DFT results

When Ag2GeSe2S [Cmc21] is calculated with HSE06 with spin-orbit coupling where it matters, at 300 K, the density-of-states mass of the holes in HSE06 is 1.27 mₑ.

We ran HSE06 hybrid DFT on TiSn3O6 [R3] and found that its density-of-states mass of the holes in HSE06 is 0.50 mₑ, its complexity factor of the holes in HSE06 is 1.0, its hole mass in HSE06, in the lightest direction is 0.45 mₑ, its hole mass in HSE06, in the heaviest direction is 0.55 mₑ, its least vertical distance from the holes' band to the next, near its edge, in HSE06 is 2.44 eV and its assured complexity factor of the holes in HSE06 is 1.0.

When Mg2ZnP3H3 [C2] (carriers: holes) is calculated with HSE06 with spin-orbit coupling where it matters, at 300 K, the density-of-states mass of the holes in HSE06 is 1.21 mₑ.